{"formula": "monoclinic V4Mo5", "sg": "C2/m", "xc": "r2SCAN", "compression modulus [GPa]": 240}